Computed values

Crystal; Space group; Theory; Spectral weight of the quasiparticle peak at the VBM; Z(CBM)
CuAl2O4; I4_1/amd; GW (G0W0@r2SCAN); 0.67; 0.64